Calculated properties

r2SCAN+rVV10 run on NpAg₂I₈ (space group C2/m) finished: average partial charge on silver by Bader partitioning = 0.30 e, average partial charge on neptunium by Bader partitioning = 1.88 e, average partial charge on iodine by Bader partitioning = -0.31 e
PBEsol run on Sn₄HfS₉Se, neutral Se-on-S antisite defect (site 3 of 9) in a sheet, 30-atom simulation cell, with respect to the elemental phases finished: defect formation energy = 0.26 eV
PBEsol run on NbAu₃SeTe₃ (space group R3m) finished: CBM effective mass = 0.53 m_0
r2SCAN+U and HSE06 run on MoGaO₄ (space group I4₁md) finished: square of the largest thickness-shear coupling factor k = 2.2 %, largest thin-film piezoelectric coefficient e31,f = 0.84 C/m², highest piezoelectric harvester figure of merit = 2.9 GPa
r2SCAN run on Nb5Rh6Pd (space group Immm) finished: ε2 at 0.5 eV excluding the intraband (Drude) term = 112, ε2 at 0.75 eV excluding the intraband (Drude) term = 90, ε2 at 1 eV excluding the intraband (Drude) term = 63, ε2 at 1.25 eV excluding the intraband (Drude) term = 48, ε2 at 1.5 eV excluding the intraband (Drude) term = 43, ε2 at 2 eV excluding the intraband (Drude) term = 33
PBEsol+DMFT run on Ca3NiN3 (space group Cmcm) finished: highest long-lived on-site d-electron moment in the paramagnetic (PM) phase = 0.319 μ_B, largest unscreened (instantaneous) d-shell local moment = 1.059 μ_B, m*/m_band = 1.439
LDA run on ScHg₂RbTe₄ (space group I222) finished: calculated minimum direct band gap = 1.466 eV
r2SCAN+U+rVV10 shifted to the HSE06 gap run on CrRhBr6 (space group C2) finished: refractive index at 589 nm nearly normal to the ab plane = 2.38, refractive index at 589 nm in a direction 4° from the a axis = 2.56, real part of the refractive index for E ∥ b at 589 nm = 2.56
r2SCAN run on Ni₈Co (space group I4/mmm) finished: shear modulus of elasticity = 111 GPa, Young's modulus E = 285 GPa
HSE06 run on PaPrC₂ (space group R3̄m) (remark: 4f levels left out) finished: calculated VBM–CBM gap = 0.00 eV
r2SCAN run on Ru₂SmB₂ (space group Fddd) (remark: metallic, and in good metals electrons carry most of the heat) finished: Wiedemann–Franz electronic thermal conductivity at 300 K = 14 W/m-K, B/G = 3.13, compressional wave velocity = 5.61 km s⁻¹, transverse sound velocity = 2.65 km s⁻¹, Debye-averaged speed of sound = 2.99 km s⁻¹, Debye temperature TD = 364 K, κL,min = 1.0 W/m-K
r2SCAN with HSE06 band edges run on cubic aluminum fluoride, vacant F site, at the allowed chemical potentials that minimize its formation energy (remark: The perfect crystal gains by a distortion that a defect or a carrier set off in another calculation, so it is probably unstable at 0 K, and these numbers are for the undistorted form) finished: formation energy E_f of the defect with charge +1 for a Fermi level at the top of the valence band = -4.86 eV, formation energy E_f of the defect with charge 0 for a Fermi level at the top of the valence band = 2.12 eV, formation energy E_f of the defect with charge -1 for a Fermi level at the top of the valence band = 9.83 eV
r2SCAN+rVV10 run on ReFr₂Cl₆ (space group Fm3̄m) finished: zz component of the Fr electric-field-gradient tensor in its principal axis system = 0.091 ×10²¹ V/m², Fr quadrupolar asymmetry parameter ηQ = 0.00, zz component of the Cl electric-field-gradient tensor in its principal axis system = 14.7 ×10²¹ V/m², Cl quadrupolar asymmetry parameter ηQ = 0.00, magnitude of the Cl quadrupole coupling constant = 29.0 MHz, highest ν_NQR(Cl) = 14.5 MHz
r2SCAN run on Pb₄CdRb₃ (space group Pmmn) finished: mean Rb Bader volume = 34.5 Å3, mean Cd Bader volume = 33.6 Å3, mean Pb Bader volume = 50.9 Å3
r2SCAN run on WV (space group Pm3̄m) finished: N(EF) with SOC = 0.85 per eV per atom, atomisation energy per atom including spin-orbit effects = 6.19 eV/atom
r2SCAN run on zirconium nickel tin (space group P6₃mc) finished: Ni–Sn nearest-neighbor distance = 2.61 Å, Zr–Ni nearest-neighbor distance = 2.67 Å